Simulation summary

| crystal | symmetry | case | functional | remark | result |
|---|---|---|---|---|---|
| BaPt$_{2}$P$_{3}$ | P2$_{1}$/c | germanium dopant on a phosphorus site, 4e (0.28, 0.62, 0.58), under optimal growth conditions for forming this defect | r2SCAN with HSE06 band edges | further charges may be stable | formation energy with Fermi level in mid gap 0.58 eV |
| Pd$_{12}$Cu$_{6}$Te | R$\bar{3}$ | - | DFT (r2SCAN) | - | net moment 0.00 μB/atom |
| CoBO$_{3}$ | R$\bar{3}$c | T/K = 600 | r2SCAN+U | - | median free path (heat carriers) 54 nm; median speed (heat carriers) 5.4 km/s; median lifetime (heat carriers) 8.4 ps |
| Al$_{2}$Se$_{3}$ | Imm2 | T/K = 300 | r2SCAN+rVV10 | - | lattice thermal conductivity within one 100 nm grain (a) 10 W/(m K); lattice thermal conductivity within one 100 nm grain (b) 4.4 W/(m K); lattice thermal conductivity within one 100 nm grain (c) 4.1 W/(m K) |
| Cd$_{2}$Si(P$_{2}$O$_{7}$)$_{2}$ | C2/c | - | DFT (r2SCAN) | - | mean electron mass 0.57 m_e |
| α-Al2O3 | R-3c | C on Al's site next to Ga on Al's site | PBE0 | C_Al–Ga_Al(-1) has rearranged away from the named sites; C_Al–Ga_Al(-4) has rearranged away from the named sites; the host may rearrange around C_Al–Ga_Al(-4); C_Al–Ga_Al(-4) may not be converged | transition level above valence band (-1/-4) 6.41 eV |
| In$_{0.5625}$Ga$_{0.4375}$As/In$_{0.75}$Al$_{0.125}$Ga$_{0.125}$As heterojunction (substrate: InP(001)) | - | - | HSE06 + SOC | - | electron barrier from the first layer into the second 0.0268 eV; hole barrier from the first layer into the second 0.0165 eV; calculated first layer's gap 0.601 eV; calculated second layer's gap 0.644 eV |
| HfRh2 | Pnma | - | DFT (r2SCAN) | - | absorption of a small sphere in water (400 to 700 nm) 12 μm²/μm³; absorption of a small sphere in water (700 to 1350 nm) 4.1 μm²/μm³ |
| Ca$_{4}$MgZn | P4/mmm | - | DFT (r2SCAN) | - | elastic constant (C11) 44.9 GPa; elastic constant (C12) 10.7 GPa; elastic constant (C13) 18.5 GPa; elastic constant (C33) 35.4 GPa; elastic constant (C44) 21.9 GPa; elastic constant (C66) 15.5 GPa |
| Hg$_{3}$SSe$_{2}$ | Cmc2$_{1}$ | - | DFT (r2SCAN) | - | lowest optical phonon at the zone centre (negative if imaginary) 19.13 cm⁻¹ |
| Na$_{2}$HOCl | P2$_{1}$/m | - | hybrid DFT (HSE06) | - | calculated band gap 5.65 eV |
| Mg$_{4}$La$_{2}$PtAg | Amm2 | - | hybrid DFT (HSE06) | - | calculated band gap 0.00 eV |